formula & symmetry & method & result \\
\hline
Al4Ag9Mg2 & P-3m1, trigonal & r2SCAN & closest Ag–Al contact distance 2.68 Å; Ag–Ag nearest-neighbor distance 2.73 Å; closest Mg–Ag contact distance 2.76 Å \\
TaMnO4 & C2/m, monoclinic & r²SCAN+U shifted to the HSE06 gap & refractive index extrapolated to infinite wavelength 2.08; electronic contribution to the dielectric constant 4.33; n(589 nm) 2.15; double refraction at long wavelengths 0.220; double refraction for 589 nm light 0.243; Abbe's number 18 \\
6R-TaS2 & - & r²SCAN+rVV10 & average QTAIM atomic volume of Ta 12.4 Å3; average QTAIM atomic volume of S 22.9 Å3 \\
Ru6TiSc5 & Immm, orthorhombic & r2SCAN & N_3d(EF) of Sc in states/(eV·Sc atom) 0.42; N_3d(EF) of Ti in states/(eV·Ti atom) 0.58; N_4d(EF) of Ru in states/(eV·Ru atom) 0.58 \\
PdSbO4 & Pnc2, orthorhombic & r2SCAN & closest Sb–O contact distance 1.96 Å; closest Pd–O contact distance 2.02 Å \\
TiRuRhGa & F-43m & r2SCAN & average volume per atom 13.9 Å³ per atom \\
Sn6S2PoTe3 & C2/m, monoclinic & PET-MAD-S 1.6 (machine-learned potential) & frequency of the lowest Γ-point optical mode (negative values denote imaginary frequencies) -60.82 cm⁻¹ \\
Sc3Fe & Immm & r2SCAN & average QTAIM atomic volume of Sc 16.3 Å3; average QTAIM atomic volume of Fe 33.3 Å3 \\